Simulation summary

double perovskite AlO<sub>6</sub>SbSr<sub>2</sub> / r2SCAN / field gradient Vzz (Sr): 0.00 ×10²¹ V/m² / field gradient Vzz (Al): 0.00 ×10²¹ V/m² / field gradient Vzz (Sb): 0.00 ×10²¹ V/m² / field gradient Vzz (O): 9.32 ×10²¹ V/m² / field gradient's asymmetry (O): 0.00 / quadrupole coupling size (O): 5.77 MHz
rhombohedral CaLaSSe (R3m) / r²SCAN+rVV10 / field gradient Vzz (Ca): 0.14 ×10²¹ V/m² / field gradient's asymmetry (Ca): 0.00 / quadrupole coupling size (Ca): 0.134 MHz / highest NQR line (Ca): 0.029 MHz / field gradient Vzz (La): -1.88 ×10²¹ V/m² / field gradient's asymmetry (La): 0.00